r²SCAN+D4 predicts that MoAsTe [R-3m] has a density of 7.40 g cm⁻³ and an energy relative to the most stable decomposition products of 35 meV atom⁻¹. MACE-MPA-0 (machine-learned potential) gives PtRhCu2 [I-4m2] a lowest ω_opt(Γ) (< 0 if imaginary) of 117.2 cm-1. DFT-PBEsol predicts that WRuRhAl [P4mm] has a lowest ω_opt(Γ) (< 0 if imaginary) of 137.9 cm-1. DFT-PBEsol predicts that a (0001)-oriented Nb3Te4 surface [P6_3/m] (slab thickness = 5.4 Å) has a surface energy γ of 0.9 J m⁻². DFT-r2SCAN predicts that Na3(CO3)F [R32] has an atomic volume of 12 Å³ per atom. DFT-HSE06 predicts that MnFeO4 [Imma] has a maximum local magnetic moment of 2.63 μB, a magnetisation μ0M of 0.00 T and an energy of the lowest non-ferromagnetic order relative to the ferromagnetic state of -6 meV per magnetic atom. DFT-PBE predicts that CuAu-ordered Ga2PAs [P-4m2] (+0.5% biaxial strain in the (001) plane) has a lowest ω_opt(Γ) (< 0 if imaginary) of 89.48 cm-1. DFT-r2SCAN predicts that Ru2CuAl [Pmm2] (remark: without LO-TO splitting) has a highest Γ-point phonon frequency of 350 cm-1. DFT-PBE gives Ta2Mo3 [R-3m] (remark: doubtful: it includes the strain energy of another functional's geometry) a formation energy of -0.2 eV atom⁻¹. anisotropic Eliashberg theory in PBEsol gives ZrBeB [P-6m2] a critical temperature within the anisotropic Migdal–Eliashberg formalism of 0.5 K. r²SCAN+rVV10 gives AgSbBr4 [P2/m] a density of 5.02 g cm⁻³, an energy relative to the most stable decomposition products of 39 meV atom⁻¹ and an E_coh per atom of 2.53 eV atom⁻¹. PET-OMAD-S (machine-learned potential) gives Cd4ZnSe4S [Cm] an atomic volume of 26 Å³ per atom. DFT-PBEsol gives wurtzite ZnO [P6_3mc] (under biaxial strain of +2.4% in the (0001) plane) an a-axis length of 3.309 Å, a unit-cell parameter c of 5.080 Å, a density of 5.611 g cm⁻³, an average distance from each atom to its closest neighbor of 1.987 Å, a distance from oxygen to the closest atom in its first coordination shell of 1.987 Å and a distance from oxygen to the furthest atom in its first coordination sphere of 1.993 Å. Measurements on unstrained ZnO (P63mc) find a density of 5.606 g/cm³ (bulk). Measurements on unstrained ZnO (wurtzite, P63mc) find a = 3.24, c = 5.19 Å (varistor ceramic main phase, small amount of Co dissolved). r²SCAN+D4 gives GeWO4 [Pmmn] an exfoliation energy per unit area of 17.7 meV/Å². DFT-r2SCAN predicts that URu3B [Pm-3m] has a formation energy of -0.4 eV atom⁻¹. r²SCAN linear response predicts that C1b MnPtSb (transition: Curie) has a paramagnetic Curie temperature θp from linear-response theory of 867 K and an energy width of the spin-wave dispersion from a linear-response (LR) calculation of 142 meV. Experiment gives it a Curie-Weiss temperature of 670 K.